First-principles data

DFT (PBEsol) predicts that KNaAg2(CO3)2 (#8) has a magnetic moment of 0.00 μB per formula unit.